{"compound": "Sc3Pt2Au", "space_group": "P4/mmm", "method": "r2SCAN", "Sc 3d partial density of states at the Fermi level per eV per Sc atom": 0.59, "Pt 5d partial density of states at the Fermi level per eV per Pt atom": 0.22, "Au 5d partial density of states at the Fermi level per eV per Au atom": 0.11}
{"compound": "N6 W1 Zr3", "space_group": "Cmc2₁", "method": "DD-r²SCANH with spin-orbit coupling", "DD-r2SCANH minimum direct gap minus fundamental gap [eV]": 0.33}
{"compound": "Co1 Pd1", "space_group": "R3̄m", "method": "r2SCAN", "abs. cross section per particle volume (small sphere in water, 400–700 nm) [μm²/μm³]": 13, "abs. cross section per particle volume (small sphere in water, 700–1350 nm) [μm²/μm³]": 3.4}
{"compound": "Ba1 Cl1 F2 Na1", "space_group": "P4mm", "method": "r2SCAN", "conduction-band effective mass [m0]": 0.57}
{"compound": "Bi1 F1 Mg1 O2", "space_group": "P4mm", "system": "electron transport", "method": "r²SCAN with spin–orbit coupling", "Seebeck coefficient α for a doping density of 1e+18/cm³ at 900 K [μV K⁻¹]": -540, "Seebeck coefficient α for a doping density of 1e+19/cm³ at 900 K [μV K⁻¹]": -342, "Seebeck coefficient α for a doping density of 1e+20/cm³ at 900 K [μV K⁻¹]": -156}
{"compound": "Ca2 K3 O6 Pt1", "space_group": "C2/m", "method": "HSE06", "calculated bandgap energy [eV]": 1.0}
{"compound": "Bi4 O7", "space_group": "P1̄", "method": "r2SCAN", "stiffness coefficient c11 [GPa]": 145, "stiffness coefficient c12 [GPa]": 37.3, "stiffness coefficient c13 [GPa]": 53.4, "stiffness coefficient c22 [GPa]": 114, "stiffness coefficient c23 [GPa]": 63.2, "stiffness coefficient c33 [GPa]": 177}
{"compound": "La2 O7 Pt2", "space_group": "Fd3̄m", "method": "HSE06", "formation energy [eV per atom]": -2.0}
{"compound": "CsKCu2I4", "space_group": "I222", "method": "r²SCAN+rVV10", "energy above the ground-state hull [meV per atom]": 95, "atomisation energy per atom [eV per atom]": 2.85, "density ρ [g/cc]": 4.18, "ΔHf (incl. SOC) [eV per atom]": -0.864}
{"compound": "Sc(BH4)3", "space_group": "Fm-3c", "method": "HSE06", "calculated bandgap energy [eV]": 4.9}
{"compound": "Ag1 As1 Rb2 S4", "space_group": "Fddd", "method": "r²SCAN+rVV10", "conduction-band effective mass [m0]": 0.64}
{"compound": "Br1 Sb1 Se1", "space_group": "P2₁/m", "method": "r²SCAN+D4", "shear modulus of elasticity [GPa]": 7, "Young modulus [GPa]": 18}